First-principles data

We ran DFT (PBEsol) on AsAlNSb (R3m) and found that its cell volume V (hexagonal axes) is 241.4 Å³, its number of atoms in the cell is 12 and its volume per atom is 20.11 Å³.
We ran MACE-MPA-0 (machine-learned potential) on YGe2TaO6 (No. 123) and found that its volume of the conventional unit cell (Z = 1) is 147.5 Å³.
When MgVO2 (No. 166) is calculated with DFT (PBE), the volume of the unit cell (hexagonal axes) is 115.2 Å³ and the number of formula units Z is 3.
We ran DFT (PBEsol) on VCr2B4 (No. 71) and found that its unit cell volume (Z = 2) is 111.0 Å³.
When ThFeCo3Ir (P-6m2) is calculated with r2SCAN meta-GGA, the unit-cell volume (6 atoms) is 92.40 Å³.
We ran r²SCAN+rVV10 on YCr(BO3)2 (No. 148) and found that its cell volume (hexagonal axes) is 303.0 Å³ and its number of formula units Z is 3.
We ran PBEsol+U on Ti3Se (R-3c) and found that its cell volume (hexagonal axes) is 463.6 Å³, its number of atoms in the cell is 24 and its volume per atom is 19.32 Å³.
When SnS2 (Fd-3m) is calculated with PBE+D3(BJ), the unit cell volume (Z = 16) is 1105 Å³.
When BeMg2Te3 (No. 36) is calculated with r2SCAN meta-GGA, the volume of the unit cell is 712.1 Å³ and the number of formula units Z is 4.
When Fe14CoZn (No. 65) is calculated with r2SCAN meta-GGA, the volume of the conventional unit cell (32 atoms) is 375.7 Å³ and the volume per atom is 11.74 Å³.
We ran r2SCAN meta-GGA on Sn(SeO3)2 (No. 14) and found that its unit-cell volume (18 atoms) is 270.7 Å³.
When Rb2LiScF6 (Fm-3m) is calculated with r2SCAN meta-GGA, the unit-cell volume (40 atoms) is 573.3 Å³.
We ran r²SCAN+U on KFeCr2O8 (No. 12) and found that its unit cell volume is 363.4 Å³ and its number of formula units Z is 2.
We ran r²SCAN+rVV10 on KBaHgSbO6 (No. 119) and found that its unit cell volume (20 atoms) is 287.0 Å³.
We ran DFT (PBEsol) on CoNiGeSi (No. 6) and found that its conventional cell volume (8 atoms) is 97.95 Å³.
We ran r2SCAN meta-GGA on KYNi3As3O (P4/nmm) and found that its volume of the unit cell (Z = 4) is 647.3 Å³.
We ran r²SCAN+rVV10 on Cu2O (No. 227) and found that its unit cell volume is 581.8 Å³ and its number of atoms in the cell is 24.
When Fe21O23 (No. 1) is calculated with r²SCAN+U, the unit cell volume (44 atoms) is 459.8 Å³.
We ran HISS on Al5InAs6 (No. 157) and found that its cell volume is 281.1 Å³ and its number of formula units Z is 1.
When CsNO2 (P3121) is calculated with r²SCAN+rVV10, the unit cell volume is 238.7 Å³, the number of formula units Z is 3 and the volume per atom is 19.89 Å³.
We ran r2SCAN meta-GGA on CaZn2Cl6 (No. 162) and found that its conventional cell volume (9 atoms) is 205.8 Å³.
When NbW2MoS8 (No. 187) is calculated with PBE+D3(BJ), the cell volume (12 atoms) is 211.4 Å³ and the volume per atom is 17.62 Å³.
We ran r2SCAN meta-GGA on HfRhPtSi (No. 119) and found that its cell volume (8 atoms) is 122.8 Å³ and its volume per atom is 15.36 Å³.
When Cs2RbH3 (No. 164) is calculated with DFT (PBEsol), the cell volume V is 148.0 Å³ and the number of formula units Z is 1.
We ran r²SCAN+rVV10 on TiRu2P3 (P21/c) and found that its volume of the conventional unit cell (Z = 4) is 331.9 Å³.
When TiVRhIn (No. 216) is calculated with r2SCAN meta-GGA, the cell volume is 256.3 Å³ and the number of formula units Z is 4.
We ran MACE-MPA-0 (machine-learned potential) on ZrSnGeSiO8 (No. 2) and found that its cell volume is 129.1 Å³, its number of atoms in the cell is 12 and its volume per atom is 10.76 Å³.
We ran r2SCAN meta-GGA on W3TaSi5 (No. 8) and found that its unit cell volume is 260.2 Å³ and its number of formula units Z is 2.
When 3R-TaS2 is calculated with DFT-LDA, the unit cell volume (hexagonal axes, 9 atoms) is 164.7 Å³.
When Cu3In (No. 139) is calculated with r2SCAN meta-GGA, the volume of the unit cell (8 atoms) is 110.5 Å³.
When BaTi3O7 (No. 166) is calculated with r²SCAN+U, the conventional cell volume (hexagonal axes) is 768.9 Å³ and the number of formula units Z is 6.
We ran r2SCAN meta-GGA on Au3IrOF4 (No. 2) and found that its unit cell volume (Z = 2) is 275.6 Å³.